tetragonal LaMn2Al2B (No. 123) by DFT (PBE) -> unit-cell volume (Z = 1) 96.06 Å³